According to HSE06+D3, AgIn3Sb2Te2 in P-4m2 has a volume of the unit cell (8 atoms) of 263.0 Å³.
According to r2SCAN, Cu2AgZn in Fm-3m has a volume of the conventional unit cell (16 atoms) of 215.8 Å³ and a volume per atom of 13.49 Å³.